First-principles data

AlGeTe3 in bilayer form / r2SCAN+rVV10 (remark: this method failed a lab check: work of separation) / work of separation: 0.245 J/m²
Ti5Si3(10-10) on a Ba4Sb2O(001) substrate / r2SCAN+rVV10 (remark: this method failed a lab check: work of separation) / work of separation: 1.35 J/m²
PdGe(011) on a Sr2PdO3(001) substrate / r2SCAN+rVV10 (remark: this method failed a lab check: work of separation) / work of separation: 1.11 J/m²
Sb(0001) on a Hf2S(0001) substrate / r2SCAN+rVV10 / work of separation: 2.40 J/m² / shortest distance across: 2.87 Å / contact potential: -0.04 eV
TaAs2(20-1) on a TaGe2(10-10) substrate / r2SCAN+rVV10 / work of separation: 2.19 J/m² / shortest distance across: 2.48 Å / contact potential: 1.30 eV
NdSe2(100) on an orthorhombic BaTiO3(100) substrate / r2SCAN+rVV10 / work of separation: 0.80 J/m² / shortest distance across: 2.75 Å / interface dipole: -0.78 eV
CaPtF6(01-12) on a SrO2(001) substrate / r2SCAN+rVV10 / work of separation: 0.30 J/m² / shortest distance across: 2.56 Å / interface dipole: 0.53 eV
TmIn3(100) on a TiN(100) substrate / r2SCAN+rVV10 / work of separation: 1.44 J/m² / shortest distance across: 2.44 Å / contact potential: 0.768 eV